Simulation summary

With DFT (r2SCAN), we obtain for Nb2VRu9 (P4/mmm) a field gradient Vzz (Nb) of -0.36 ×10²¹ V/m², a field gradient's asymmetry (Nb) of 0.00, a quadrupole coupling size (Nb) of 2.77 MHz and a highest NQR line (Nb) of 0.462 MHz. Calculations on SnNi3Y4 (Pmm2, #25) with DFT (r2SCAN) yield a field gradient Vzz (Sn) of 1.82 ×10²¹ V/m² and a field gradient's asymmetry (Sn) of 0.44.